{"formula": "cubic CuFeCr₄Se₈", "sg": "F4̄3m, No. 216", "xc": "DFT-r2SCAN", "magnetic moment per formula unit [μB]": 7.0}
{"formula": "orthorhombic Nb₂SnVS₈", "sg": "Pmm2, No. 25", "xc": "HSE06+D3(BJ)", "remark": "doubtful: the cells may be in different spin or electronic states, so their differences needn't come from the stated change; another spin order may be lower", "M_tot [μB per formula unit]": 1.04}
{"formula": "CsAsS3", "sg": "Cmce", "xc": "r2SCAN+rVV10", "net moment [μB/formula unit]": 0.00}
{"formula": "triclinic W₄CrFePtCu", "sg": "P1̄, No. 2", "xc": "DFT-r2SCAN", "remark": "the magnetic order is undecided", "net moment [μB/formula unit]": 0.00}
{"formula": "cubic Si₅C₂F₁₂", "sg": "P4̄3m, No. 215", "xc": "rev-vdW-DF2", "magnetic moment per formula unit [μB]": 0.00}
{"formula": "K8Pd6SiSe12F6", "sg": "R-3m", "xc": "DFT-HSE06", "total magnetic moment per formula unit [μB]": 0.00}
{"formula": "Ti4NbCo5", "sg": "P4/mmm", "xc": "DFT-r2SCAN", "net moment per formula unit [μB]": 5.53}
{"formula": "tetragonal Li₂CaOsN₄", "sg": "I4̄2m, No. 121", "xc": "DFT-PBE", "net moment per formula unit [μB]": 0.00}
{"formula": "monoclinic TlAlSiS₄", "sg": "P2, No. 3", "xc": "DFT-r2SCAN", "magnetic moment per formula unit [μB]": 0.00}
{"formula": "Co2Ni8Zn", "sg": "C2/m", "xc": "DFT-PBEsol", "magnetic moment [μB per formula unit]": 7.62}
{"formula": "Mn2ZrWO8", "sg": "Cmmm", "xc": "DFT-HSE06", "remark": "not the ground state", "magnetic moment per formula unit [μB]": 8.00}
{"formula": "cubic Ag₃Zn₄F₁₂", "sg": "Im3̄, No. 204", "xc": "DFT-r2SCAN", "total magnetic moment [μB per formula unit]": 1.00}
{"formula": "rhombohedral aluminium sulphide (Al₂S₃)", "sg": "R3̄c, No. 167", "xc": "DFT-r2SCAN", "M_tot [μB per formula unit]": 0.00}
{"formula": "cubic praseodymium mononitride (PrN)", "sg": "Fm3̄m, No. 225", "xc": "HSEsol", "remark": "other calculations of this phase find no net moment", "total magnetic moment [μB/formula unit]": 1.86}
{"formula": "tetragonal Cr₄Rh₄Ir₅", "sg": "I4/m, No. 87", "xc": "DFT-r2SCAN", "total magnetic moment [μB per formula unit]": 0.00}
{"formula": "tetragonal Ba₂Ti₂Fe₂As₄O", "sg": "I4/mmm, No. 139", "xc": "DFT-r2SCAN", "total magnetic moment [μB per formula unit]": 0.00}